Calculated properties

At the MACE-MPA-0 (machine-learned potential) level, Cu2MnGa [Fm-3m] shows a unit cell volume (Z = 4) of 215.2 Å³.

At the GGA-PBEsol level, Cu2AlGaO4 [Imm2] shows a unit cell volume of 334.1 Å³ and a number of atoms in the cell of 32.

According to r²SCAN+rVV10, NaRhBr4 [C2/m] has a unit cell volume (12 atoms) of 309.8 Å³.

At the r²SCAN level, NaLi2Br3 [P-3m1] shows a unit cell volume of 134.8 Å³ and a number of atoms in the cell of 6.

At the r²SCAN level, LiFeRh4Ga6 [C2/m] shows a unit cell volume (Z = 2) of 322.3 Å³.

At the r²SCAN level, Ca2PbIrO6 [Pc] shows a unit cell volume (20 atoms) of 265.4 Å³.

At the GGA-PBEsol level, Fe2CoNi [Cmcm] shows a unit cell volume of 174.9 Å³ and a number of formula units Z of 4.

At the r²SCAN level, Zr2Ru6C [Fm-3m] shows a unit cell volume of 511.3 Å³ and a number of atoms in the cell of 36.

According to r²SCAN, Nb2Co3Si [P63/mmc] has a unit cell volume of 151.2 Å³, a number of atoms in the cell of 12 and a volume per atom of 12.60 Å³.

According to mBEEF, In3PbBi [P2_1/m] has a unit cell volume of 287.3 Å³ and a number of atoms in the cell of 10.

According to PET-MAD-S 1.6 (machine-learned potential), Ca2SSe [R-3m] has a unit cell volume (hexagonal axes) of 296.2 Å³ and a number of formula units Z of 3.

According to GGA-PBE, MgZn2O3 [P-3m1] has a unit cell volume (6 atoms) of 60.22 Å³.

At the r²SCAN+rVV10 level, TlLa4Te3 [I4/mmm] shows a unit cell volume of 545.6 Å³ and a number of formula units Z of 2.

At the GGA-PBEsol level, ZrOsGe [P-62m] shows a unit cell volume (9 atoms) of 147.0 Å³.

At the optB88-vdW level, marcasite-type NiSe2 [Pnnm] shows a unit cell volume of 110.0 Å³ and a number of atoms in the cell of 6.

At the r²SCAN level, Ra2LuReO6 [Fm-3m] shows a unit cell volume of 592.8 Å³ and a number of atoms in the cell of 40.